Simulation summary

AgPN2 [I-42d]
functional: r2SCAN
effective longitudinal optical phonon frequency: 84 meV

Pt1 Ru1 Sn2 Ta2 [#122]
functional: r2SCAN
effective longitudinal optical phonon frequency: 29 meV

antiperovskite Ca3SbN
functional: r2SCAN
effective longitudinal optical phonon frequency: 39 meV

Mg1 O8 Zn7 [#8]
functional: r2SCAN
effective longitudinal optical phonon frequency: 71 meV

Pd1 Se3 Sn1 [#12]
functional: r²SCAN+rVV10 and r²SCAN
effective longitudinal optical phonon frequency: 22 meV

Lu2 O3 [#167]
functional: r2SCAN
effective longitudinal optical phonon frequency: 71 meV

CuGeIrS4 [Imma]
functional: r2SCAN
effective longitudinal optical phonon frequency: 26 meV

O5 Sb1 Ta1 [#15]
functional: r2SCAN
effective longitudinal optical phonon frequency: 71 meV

BaLaCuSe2S [Cmcm]
functional: r²SCAN+rVV10 and r²SCAN
effective longitudinal optical phonon frequency: 25 meV